DFT results

Q: What does r2SCAN give for helium at an interstitial site in RbZrTi4NbSi10Sb2 [Imm2]?
A: The single-atom helium binding energy in the host is -0.90 eV, the ΔV_rel(He_i) is 7.6 Å3 and the change in the cell's net magnetic moment due to a single helium interstitial is 0.00 Bohr magnetons.